First-principles data

Cs₄PbS₃ (space group P2₁, no. 4) | r²SCAN+rVV10 | occupied S 3p band center relative to the valence band maximum: -1.03 eV
Fr₂GeAs₂ (space group Ibam, no. 72) | r²SCAN+rVV10 | occupied As 4p band center relative to the valence band maximum: -1.87 eV
Tl5AtCl4 (space group C2/m) | r²SCAN+rVV10 | occupied Cl 3p band center relative to the valence band maximum: -2.33 eV
K₅Pb₃As₃ (space group Pnma, no. 62) | r²SCAN+rVV10 | occupied As 4s band center relative to the valence band maximum: -9.53 eV | arsenic 4p occupation number per atom: 4.1 | occupied As 4p band center relative to the valence band maximum: -1.36 eV
KBa3US6 (space group R-3c) | r²SCAN+rVV10 | occupied U 5f band center relative to the valence band maximum: -0.89 eV | sulfur 3p occupation number per atom: 5.0 | occupied S 3p band center relative to the valence band maximum: -1.80 eV
neptunocene (C₁₆H₁₆Np) | r²SCAN+rVV10 | occupied H 1s band center relative to the valence band maximum: -5.85 eV
Ag2Cr3TaS8 (space group Pmna) | r2SCAN | occupied S 3p band center relative to the valence band maximum: -3.47 eV
SrErCuTe3 (space group Cmcm) | r²SCAN+rVV10 | occupied Te 5p band center relative to the valence band maximum: -2.76 eV
CsCeHgTe₃ (space group Cmcm, no. 63) | r²SCAN+rVV10 | occupied Hg 5d band center relative to the valence band maximum: -7.44 eV | tellurium 5s occupation number per atom: 1.8 | occupied Te 5s band center relative to the valence band maximum: -10.97 eV | tellurium 5p occupation number per atom: 4.7 | occupied Te 5p band center relative to the valence band maximum: -2.15 eV
BaGa₂As₂ (space group P2₁/c, no. 14) | r²SCAN+rVV10 | occupied As 4s band center relative to the valence band maximum: -10.21 eV | arsenic 4p occupation number per atom: 4.0 | occupied As 4p band center relative to the valence band maximum: -2.34 eV
SrLaAuTeSe₂ (space group Cmcm, no. 63) | r²SCAN+rVV10 | occupied Te 5s band center relative to the valence band maximum: -11.05 eV | tellurium 5p occupation number per atom: 4.8 | occupied Te 5p band center relative to the valence band maximum: -2.45 eV | selenium 4p occupation number per atom: 4.8 | occupied Se 4p band center relative to the valence band maximum: -2.50 eV
K₃Ag₃Ta₂Se₈ (space group C2/c, no. 15) | r²SCAN+rVV10 | occupied Se 4p band center relative to the valence band maximum: -2.34 eV
K2Yb2BiP (space group P4mm) | r²SCAN+rVV10 | occupied Bi 6s band center relative to the valence band maximum: -10.84 eV | bismuth 6p occupation number per atom: 4.1 | occupied Bi 6p band center relative to the valence band maximum: -2.20 eV | phosphorus 3p occupation number per atom: 4.1 | occupied P 3p band center relative to the valence band maximum: -2.62 eV
chalcopyrite AgInS₂ (space group I-42d, no. 122) | r2SCAN | occupied S 3p band center relative to the valence band maximum: -2.96 eV
Cs₂KCeBr₆ (space group Fm-3m, no. 225) | r²SCAN+U | occupied Ce 4f band center relative to the valence band maximum: -0.18 eV | bromine 4p occupation number per atom: 5.6 | occupied Br 4p band center relative to the valence band maximum: -2.41 eV
BaAgScSe₃ (space group Cmcm, no. 63) | r²SCAN+rVV10 | occupied Se 4p band center relative to the valence band maximum: -2.56 eV